Calculated properties

CuSnP [P-6m2] was studied in DFT (r2SCAN), where its imaginary dielectric function ε2 (interband only) at 3 eV equals 27 and its imaginary dielectric function ε2 (interband only) at 5 eV equals 7.8.

Within r2SCAN+rVV10 with HSE06 band edges, an As_Te center in Ba2Ge2Te5 [#33] (4a site (0.06, 0.68, 0.95), most favorable growth conditions for the defect) is found to have a defect formation energy with EF halfway between the VBM and CBM of 0.59 eV.

Within r2SCAN with hybrid band edges, amorphous Ta0.9Si0.1O2.45 on 4H-SiC (remark: a learned potential made the glass; this method failed a lab check: barrier for electrons) is found to have a conduction band offset (Ta0.9Si0.1O2.45 relative to 4H-SiC) of 0.313 eV.

La2Ni4BiSb3 [P-4m2] was studied in DFT (r2SCAN), where its wavelength of the dip in reflectivity equals 410 nm and its reflectance at the dip equals 40 %.

Within DFT (r2SCAN), Mg8Au2In3 [Cmmm] is found to have a nearest-neighbour bond length d(Mg–Au) of 2.70 Å and a nearest-neighbour bond length d(Mg–In) of 3.02 Å.

Zn2AgCa2 [#15] was studied in DFT (r2SCAN), where its abs. cross section per particle volume (small sphere in water, 400–700 nm) equals 31 μm²/μm³ and its abs. cross section per particle volume (small sphere in water, 700–1350 nm) equals 3.7 μm²/μm³.

the interface between Ti2AlC and diamond (001) was studied in DFT (r2SCAN), where its interface energy per unit area equals 1.33 J m-2.

SnAu2BaSeS3 [#1] was studied in r2SCAN+rVV10, where its Vzz(Se) equals -27.5 ×10²¹ V/m² and its EFG asymmetry parameter η at the Se site equals 0.76.

Within DFT (r2SCAN), Nb2CP MAX phase (10-11) (Nb termination above C and, on the other side, P termination above Nb and C) is found to have a mean surface energy γ of 2.12 J m-2 and a mean tensile surface stress averaged over in-plane directions of 2.3 N/m.

Within r2SCAN with HSE06 band edges, a K_Er center in ScEr3K4O8 [#166] (at the chemical potential limit most favorable to the defect) (remark: further charges may be stable) is found to have a defect formation energy at the valence band maximum (q = -1) of 3.71 eV and a defect formation energy at the valence band maximum (q = -2) of 5.43 eV.

Within r2SCAN+rVV10, CrSbSe4 [C2/m] (at 300 K) (remark: metallic, and in good metals electrons carry most of the heat; the lattice part leaves out scattering by electrons, so may be too high) is found to have a phonon thermal conductivity (κph) of 12 W/m-K, an isotope-pure lattice thermal conductivity (LTC) of 12 W/m-K, a polycrystalline lattice thermal conductivity (100 nm grain size) of 6.2 W/m-K, a phonon thermal diffusivity of 7.0 mm²/s, a constant-volume heat capacity of 1.64 MJ/(m³ K) and a heat-capacity-weighted anharmonic phonon linewidth as a percentage of frequency of 0.77.

Within r2SCAN with HSE06 band edges, a Zn_Al center in w-AlN (at the chemical potential limit most favorable to the defect) (remark: further charges may be stable) is found to have a defect formation energy with EF halfway between the VBM and CBM of 1.13 eV.

Co5Fe3 [#229] was studied in DFT (r2SCAN) (remark: metallic, and in good metals electrons carry most of the heat), where its ratio of bulk to shear moduli (K/G) equals 1.80, its longitudinal speed of sound equals 6.44 km s⁻¹, its S-wave velocity VS equals 3.64 km s⁻¹, its Debye velocity equals 4.05 km s⁻¹, its Debye characteristic temperature equals 537 K and its minimum lattice thermal conductivity equals 1.5 W/m-K.

Hg2BaRb2Se4 [#12] was studied in r2SCAN+rVV10, where its theoretical Eg^dir (with SOC) equals 1.06 eV.

Within DFT (r2SCAN), V2EuPoO8 [#119] (remark: One compound that might be among its lowest competing phases, V2Po4O9 (structure by analogy, space group Pnma, with 120 atoms in its primitive cell), went uncalculated, so the energy above the hull may be too low) is found to have an E above hull of 11 meV/atom.

Within DFT (r2SCAN), In2Ti2N [#166] is found to have a density of 6.84 g cm⁻³, an energy relative to competing phases of 35 meV/atom, a cohesive energy Ec of 4.72 eV/atom and an electronic DOS g(EF) of 0.57 per eV per atom.

Within MACE-MPA-0+D3(BJ) (machine-learned potential), ZrMgTe2 [#194] is found to have a volume per atom of 23.9 Å³ per atom.

RbLi2O3H3 [#11] was studied in DFT (r2SCAN), where its average Bader charge of Rb equals 0.84 e, its average Bader charge of Li equals 0.89 e, its average Bader charge of O equals -1.41 e and its average Bader charge of H equals 0.54 e.

Negative charge carriers (e⁻) in PdK2CsF5 [#127] was studied in r2SCAN+SOC (remark: The electrons are so heavy that they may hop rather than move in bands, which the calculation assumes), where its maximum S²σ/τ at 300 K equals 4.7 ×10¹⁰ W/(m K² s), its maximum S²σ/τ at 600 K equals 2.8 ×10¹⁰ W/(m K² s) and its maximum S²σ/τ at 900 K equals 2.0 ×10¹⁰ W/(m K² s).

Within DFT (r2SCAN), L21 MnNi2Si is found to have a net spin moment of 1.07 μ_B/atom.

Within r2SCAN+rVV10, cubic LaS (100) on a hexagonal Ta3AlC2 (0001) substrate is found to have a work of separation (WoS) of 2.07 J m-2, a shortest distance across the interface of 2.63 Å and a contact potential difference of -3.07 eV.

Within DFT (r2SCAN), BaPd2In2 [P4/nmm] is found to have a lightness (L*) of 85, an a* value of -5, a CIELAB b* of 21 and a CIELAB chroma of 21.

Within r2SCAN with HSE06 band edges, a Li_Cd center in Cd3O2S [#9] (site 4a: 0.06 0.4 0.04) is found to have a no. of unpaired e⁻ (charge 0) of 1 and a no. of unpaired e⁻ (charge -1) of 0.00.

Cu4(NH3)(CN2)2 [#186] was studied in DFT (r2SCAN), where its nearest-neighbour bond length d(N–H) equals 1.02 Å, its nearest-neighbour bond length d(C–N) equals 1.18 Å and its nearest-neighbour bond length d(Cu–N) equals 1.84 Å.

Within DD-RSH-CAM, a Ge_i center in CaGeO3 perovskite [#62] (remark: further charges may be stable) is found to have an E(4+/2+) - E_VBM of 3.36 eV, an E_CBM - E(4+/2+) of 1.81 eV, an E(2+/0) - E_VBM of 4.35 eV and an E_CBM - E(2+/0) of 0.82 eV.

Ti3Ge [#223] was studied in DFT (PBEsol), where its electronic density of states near the Fermi level (within about 0.4 eV) equals 1.397 states/eV per atom.

La2Mg4RhAu [Amm2] was studied in DFT (r2SCAN), where its gold 5d occupation number per atom equals 9.7 and its occupied Au 5d band center relative to the Fermi level equals -5.25 eV.

Within DFT (r2SCAN), CuCo2Ge2 [#51] is found to have a cobalt 3d occupation number per atom of 8.0, an occupied Co 3d band center relative to the Fermi level of -2.04 eV, a copper 3d occupation number per atom of 9.7, an occupied Cu 3d band center relative to the Fermi level of -3.53 eV, a germanium 4s occupation number per atom of 1.5 and an occupied Ge 4s band center relative to the Fermi level of -9.49 eV.

TiZr2N4 [#122] was studied in DFT (r2SCAN), where its density equals 6.33 g cm⁻³, its energy relative to competing phases equals 148 meV/atom and its cohesive energy Ec equals 6.66 eV/atom.

Sc3MoAl8 [R3m] was studied in DFT (r2SCAN), where its shortest Al–Al distance equals 2.59 Å, its nearest-neighbour bond length d(Sc–Al) equals 3.00 Å and its nearest-neighbour bond length d(Mo–Al) equals 3.03 Å.

ZrMgN2 [#62] (temperature: 600 K) was studied in DFT (r2SCAN), where its median MFP of heat-carrying phonons equals 59 nm, its κ-weighted median phonon speed equals 4.1 km s⁻¹ and its κ-weighted median phonon relaxation time equals 10 ps.

Ge0.90625Sn0.09375/GaAs on GaAs(110) was studied in HSE06+SOC (remark: this method failed a lab check: barrier for electrons), where its Ec(GaAs) - Ec(Ge0.90625Sn0.09375) equals 0.146 eV.